Calculated properties

At the r2SCAN+SOC level, tetragonal Cu2GaIr (P4/mmm) shows a cell volume (4 atoms) of 51.22 Å³ and a volume per atom of 12.81 Å³.
According to r²SCAN, tetragonal EuPd2Sb2 (P4/nmm) has a unit cell volume (Z = 2) of 229.4 Å³.